First-principles data

crystal & symmetry & theory & Pugh's ratio B/G & longitudinal sound velocity [km/s] & v$_t$ [km/s] & average acoustic velocity [km/s] & Debye temp. [K] & minimal lattice thermal conductivity (k$_{min}$) [W m-1 K-1] \\
\hline
Au3SnP7 & P21/m & DFT (r2SCAN) & 1.86 & 4.74 & 2.65 & 2.95 & 327 & 0.77 \\